Simulation summary

At the rMS-RPBEl level, RuNbSi (P4/nmm, #129) shows a unit cell volume of 91.11 Å³ and a number of atoms in the cell of 6.
At the r2SCAN meta-GGA level, In4AlP4Sb (Imm2) shows a cell volume of 524.8 Å³ and a number of formula units Z of 2.
According to DFT (PBE), W2BaP2 (Amm2, #38) has a volume of the unit cell (30 atoms) of 746.4 Å³.
According to r2SCAN+D3(BJ), trigonal Se (P3_221, #154) has a unit-cell volume of 79.81 Å³ and a number of atoms in the cell of 3.
According to r2SCAN+U+rVV10, NiCu2O4 (C2/c, #15) has a unit cell volume (28 atoms) of 268.0 Å³.
At the DFT (PBE) level, Ga6AlSb7 (R3m) shows a cell volume V (hexagonal axes, 42 atoms) of 1262 Å³ and a volume per atom of 30.04 Å³.
According to r2SCAN+rVV10, Ru2VO7 (P-1) has a cell volume V of 207.2 Å³ and a number of atoms in the cell of 20.
According to TPSS, marcasite-type RuSb2 has a unit cell volume (6 atoms) of 128.4 Å³.
At the HSE06 hybrid DFT level, Al9NiRu2Ta4 (P4mm, #99) shows a cell volume V of 241.7 Å³, a number of formula units Z of 1 and a volume per atom of 15.10 Å³.
At the r2SCAN meta-GGA level, Cs2Cd2PBi (P4mm, #99) shows a conventional cell volume of 206.1 Å³, a number of formula units Z of 1 and a volume per atom of 34.35 Å³.
At the r2SCAN meta-GGA level, Ga3Al2P3S3 (Pmm2) shows a cell volume of 233.2 Å³, a number of formula units Z of 1 and a volume per atom of 21.20 Å³.
At the PBE+U level, ZnFe5O8 (Cm, #8) shows a cell volume (28 atoms) of 311.4 Å³ and a volume per atom of 11.12 Å³.